Calculated properties

VPbF5 in I4/m by r2SCAN+U -> energy above the hull (EAH) 17 meV atom⁻¹, ρ_calc 5.87 g cm⁻³, heat of formation with spin-orbit effects included -2.870 eV per atom
GaNiCoMg in F-43m by DFT-r2SCAN -> unscreened Drude plasma frequency ħω_p 4.49 eV, lowest plasmon energy ħω_pl 15.95 eV, plasmonic figure of merit −ε′/ε″ at 633 nm 0.41, solar energy absorption of an opaque layer 43 %, T_vis of a 10 nm film 31 %, absorptive part ε2 of the interband dielectric function averaged from 800 to 2500 nm 25
film of hexagonal AgCoO2 (0001) on orthorhombic PbO (100) by r2SCAN+rVV10 -> interface separation energy 0.92 J m⁻², shortest film–substrate distance 2.71 angstrom, interface dipole (ID) 1.52 eV
a-SiO2/mostly crystalline HfO2 interface with a 50/50 Al/Ga mixed-oxide layer by DFT-r2SCAN (remark: a learned potential made the glass) -> change in threshold voltage 0.173 V, added stack thickness Δt 2.043 angstrom, excess energy per cation over the crystalline oxide 0.372 eV
Al4RhFeY2 in Amm2 by DFT-r2SCAN -> net magnetic moment μ 0.00 μB per atom
MgHfCoRh in P4mm by DFT-r2SCAN -> net magnetic moment μ 0.00 μB per atom
AlGeTaO6 in P-31c by r2SCAN+U -> net magnetic moment μ 0.00 μB per atom
film of cubic Co2MnSn (111) on trigonal BaMg2P2 (0001) by r2SCAN+rVV10 -> shortest film–substrate distance 2.44 angstrom, interface dipole (ID) 1.31 eV
film of cubic TbMg (110) on cubic ZnS (110) by r2SCAN+rVV10 (remark: this method failed a lab check: work of separation) -> interface separation energy 2.03 J m⁻²
Na4MoO5 in P-1 by DFT-r2SCAN -> 44 component of the elastic stiffness tensor in Voigt notation 38.4 GPa, 55 component of the elastic stiffness tensor in Voigt notation 35.2 GPa, 66 component of the elastic stiffness tensor in Voigt notation 37.2 GPa, 14 component of the elastic stiffness tensor in Voigt notation -3.0 GPa, 15 component of the elastic stiffness tensor in Voigt notation -1.5 GPa, 16 component of the elastic stiffness tensor in Voigt notation -2.1 GPa
CoRe2O8·4H2O in P-1 by r2SCAN+U+rVV10 -> bulk-to-shear modulus ratio 1.94, compressional wave velocity 3.00 km s⁻¹, vt 1.66 km s⁻¹, mean acoustic wave velocity 1.85 km s⁻¹, Debye characteristic temperature 248 K, minimum lattice thermal conductivity 0.71 W/(m K)
Ru2MnNb in P4/mmm by DFT-r2SCAN -> 11 component of the elastic stiffness tensor in Voigt notation 366 GPa, 12 component of the elastic stiffness tensor in Voigt notation 132 GPa, 13 component of the elastic stiffness tensor in Voigt notation 178 GPa, 33 component of the elastic stiffness tensor in Voigt notation 353 GPa, 44 component of the elastic stiffness tensor in Voigt notation 131 GPa, 66 component of the elastic stiffness tensor in Voigt notation 107 GPa